Computed values

rhombohedral RbCsHCl (R3m)
functional: DFT (PBEsol)
volume of the conventional unit cell (hexagonal axes): 400.5 Å³
number of atoms in the cell: 12

cubic AgNi3C (Pm-3m)
functional: DFT (r2SCAN)
remark: doubtful
volume of the conventional unit cell (Z = 1): 55.07 Å³

hexagonal LuAlO3 (P-6m2)
functional: r2SCAN+D3(BJ)
volume of the conventional unit cell (5 atoms): 69.49 Å³

orthorhombic GaNaP2S6 (Fdd2)
functional: DFT (r2SCAN)
volume of the conventional unit cell (Z = 8): 1915 Å³

zinc blende ZnS (F-43m)
functional: PET-OMat-S (machine-learned potential)
volume of the conventional unit cell (Z = 4): 161.6 Å³

monoclinic Al2In3As2Sb3 (Cm)
functional: hybrid DFT (HSE06)
volume of the conventional unit cell: 597.1 Å³
number of atoms in the cell: 20

rhombohedral Al4NiCo (R-3m)
functional: DFT-LDA
volume of the conventional unit cell (hexagonal axes): 259.8 Å³
number of atoms in the cell: 18

monoclinic In2Se2BrI (Cm)
functional: r2SCAN+D4
volume of the conventional unit cell: 401.2 Å³
number of atoms in the cell: 12

orthorhombic Te3MoO12 (Pmmm)
functional: MACE-MPA-0 (machine-learned potential)
volume of the conventional unit cell: 225.0 Å³
number of formula units Z: 1

rhombohedral BiAlRbH (R3m)
functional: DFT (r2SCAN)
volume of the conventional unit cell (hexagonal axes, Z = 3): 349.0 Å³

rhombohedral Rh3CoAs4S4 (R3)
functional: PET-OMat-S (machine-learned potential)
volume of the conventional unit cell (hexagonal axes, 36 atoms): 577.0 Å³
volume per atom: 16.03 Å³

monoclinic VLi4O4F (P21)
functional: DFT (r2SCAN)
volume of the conventional unit cell: 207.2 Å³
number of atoms in the cell: 20

KPt2As2 (P21/m)
functional: DFT (r2SCAN)
volume of the conventional unit cell: 203.3 Å³
number of formula units Z: 2

MgIrLi2 (F-43m)
functional: DFT (r2SCAN)
volume of the conventional unit cell: 235.0 Å³
number of atoms in the cell: 16

rhombohedral Ga7NP3As3 (R3m)
functional: GFN1-xTB (tight binding)
volume of the conventional unit cell (hexagonal axes): 911.3 Å³
number of atoms in the cell: 42

cubic Sn2YKO6 (Fm-3m)
functional: DFT (r2SCAN)
volume of the conventional unit cell (Z = 4): 522.5 Å³

LaCdPSe (R-3m)
functional: DFT (PBEsol)
remark: doubtful: two programs disagree under PBEsol
volume of the conventional unit cell (hexagonal axes): 629.3 Å³
number of atoms in the cell: 24

B2 AlCo (Pm-3m)
functional: MEAM (force field)
volume of the conventional unit cell: 23.37 Å³
number of atoms in the cell: 2

half-Heusler PtHfGe
functional: DFT (PBEsol)
volume of the conventional unit cell (Z = 4): 228.1 Å³

tetragonal CdMgSi2P4 (I-4)
functional: r2SCAN+D3(BJ)-ATM
volume of the conventional unit cell: 332.9 Å³
number of formula units Z: 2

Cs2Te2 (Pbam)
functional: HSEsol
volume of the conventional unit cell (8 atoms): 345.2 Å³

trigonal ZnLaCsF6 (P312)
functional: DFT (PBEsol)
volume of the conventional unit cell (Z = 1): 190.5 Å³
volume per atom: 21.17 Å³

trigonal CdCa2I6 (P-31m)
functional: MACE-MPA-0+D3(BJ) (machine-learned potential)
volume of the conventional unit cell: 347.4 Å³
number of formula units Z: 1
volume per atom: 38.60 Å³

tetragonal Ir2CeGe2 (P4/nmm)
functional: DFT-LDA
volume of the conventional unit cell (Z = 2): 174.2 Å³
volume per atom: 17.42 Å³

Ca2ScNbO6 (P21/c)
functional: hybrid DFT (HSE06)
volume of the conventional unit cell: 242.8 Å³
number of formula units Z: 2

ZrWMo (Imma)
functional: vdW-DF-C09
volume of the conventional unit cell (12 atoms): 217.1 Å³
volume per atom: 18.10 Å³

rhombohedral Al3RhCa2 (R-3m)
functional: MACE-MPA-0 (machine-learned potential)
volume of the conventional unit cell (hexagonal axes, Z = 3): 358.2 Å³
volume per atom: 19.90 Å³

CoNiVSi3 (I212121)
functional: PET-OMat-S (machine-learned potential)
volume of the conventional unit cell: 317.9 Å³
number of formula units Z: 4

rhombohedral Co4Fe3 (R-3m)
functional: PET-OMat-S (machine-learned potential)
volume of the conventional unit cell (hexagonal axes): 236.2 Å³
number of atoms in the cell: 21

tetragonal MgCs2Cl4 (I4/mmm)
functional: MS1
volume of the conventional unit cell: 453.3 Å³
number of formula units Z: 2
volume per atom: 32.38 Å³

tetragonal GeBiSbS4 (I-4m2)
functional: DFT (PBE)
volume of the conventional unit cell (Z = 2): 338.4 Å³

Cs2MgVF6 (Fm-3m)
functional: DFT (r2SCAN)
volume of the conventional unit cell (40 atoms): 604.4 Å³